DFT results

We ran r2SCAN on Mg2Rh4GaGe (space group P4/mmm) (remark: metallic, and in good metals electrons carry most of the heat) and found that its bulk over shear modulus is 1.93, its longitudinal sound speed is 5.79 km/s, its transverse sound speed is 3.21 km/s, its mean sound speed is 3.58 km/s, its Debye temperature is 443 K and its minimum lattice thermal conductivity is 1.2 W/(m K).
When Hf-site vanadium in HfSnS3 (space group Pnma) (growth conditions most conducive to defect formation) is calculated with r2SCAN+rVV10 with HSE06 band edges, the formation energy with Fermi level at valence band top (charge +1) is 0.82 eV, the formation energy with Fermi level at valence band top (charge 0) is 0.79 eV, the formation energy with Fermi level at valence band top (charge -1) is 1.31 eV and the formation energy with Fermi level at valence band top (charge -2) is 2.53 eV.
When ZrSiSb (space group I4/mmm) is calculated with r2SCAN, the computed band gap is 0.00 eV.
When Sc3PdCu2 (space group P-3m1) is calculated with r2SCAN, the electrons per atom (filled shells, Sc 3d) is 1.9, the band centre from the Fermi level (filled shells, Sc 3d) is -2.05 eV, the electrons per atom (filled shells, Pd 4d) is 9.3, the band centre from the Fermi level (filled shells, Pd 4d) is -3.78 eV, the electrons per atom (filled shells, Cu 3d) is 9.7 and the band centre from the Fermi level (filled shells, Cu 3d) is -3.30 eV.
We ran r2SCAN on SrCo2Al9 (space group P6/mmm) and found that its elastic constant (C11) is 173 GPa, its elastic constant (C12) is 57.6 GPa, its elastic constant (C13) is 44.9 GPa, its elastic constant (C33) is 180 GPa and its elastic constant (C44) is 78.0 GPa.
When Cu3O2(SeO4) (space group Cmc2_1) is calculated with HSE06, the computed gap of one spin is 2.28 eV.
When BaHfP2 (space group R-3m) is calculated with PBEsol, the lowest optical phonon at the zone centre (negative if imaginary) is 88.14 cm⁻¹.
When Na3MoO4 (space group Pmn2_1) is calculated with r2SCAN+U+rVV10, the volume is 14.0 Å³/atom.
When NaRuO2F2 (space group P21/c) is calculated with HSE06, the computed band gap is 1.79 eV.
We ran r2SCAN on Ba2Pt2In3 (space group C2/m) and found that its mean Bader basin volume (Ba) is 28.3 Å³, its mean Bader basin volume (Pt) is 28.6 Å³ and its mean Bader basin volume (In) is 25.3 Å³.
When LaNiCuSi2 (space group I-4m2) is calculated with r2SCAN, the nearest neighbours (Cu–Si) is 2.38 Å, the nearest neighbours (Ni–Si) is 2.38 Å and the nearest neighbours (La–Si) is 3.18 Å.
We ran r2SCAN+rVV10 on monolayer ZrS3 on a Sb(01-12) electrode and found that its unrelaxed work of separation is 0.347 J/m², its spacing is 3.54 Å and its work function of the contact is 4.24 eV.